RuCsF₃ (space group P4/mmm, tetragonal)
functional: r2SCAN linear response, Monte Carlo
Néel temperature by linear response: 488 K

CuFeS₂ (copper iron disulfide) (space group Pna2₁, orthorhombic)
functional: r2SCAN linear response, Monte Carlo
Néel temperature by linear response: 890 K
experiment: CuFeS2 (chalcopyrite, I-42d): Néel temperature 825 K